Calculated properties

## LiFe6In3Sb3 in P-6m2
SevenNet-0 (machine-learned potential) results
unit cell volume (13 atoms): 219.2 Å³

## Sn3S2Se in P-3m1
PBE results
unit cell volume: 155.0 Å³
number of formula units Z: 1

## As<sub>2</sub>BeGe<sub>2</sub>MgP<sub>2</sub> in C2
PBEsol results
unit cell volume: 331.5 Å³
number of atoms in the cell: 16

## C<sub>2</sub>H<sub>6</sub>N<sub>10</sub>S<sub>2</sub> in P-1
HSE06+D3(BJ) results
unit cell volume (20 atoms): 212.6 Å³

## Dy6Ni2Sn in Immm
PBE results
unit cell volume (36 atoms): 913.3 Å³
volume per atom: 25.37 Å³

## ordered Ga<sub>0.8</sub>In<sub>0.2</sub>As in I-4
GFN1-xTB (tight binding) results
unit cell volume: 484.3 Å³
number of atoms in the cell: 20
volume per atom: 24.21 Å³

## H<sub>4</sub>HfV<sub>2</sub> in I4<sub>1</sub>/a
PBE results
unit cell volume: 230.2 Å³
number of atoms in the cell: 28

## As<sub>3</sub>Cs<sub>2</sub> in Fmmm
r2SCAN+rVV10 results
unit cell volume: 1554 Å³
number of atoms in the cell: 40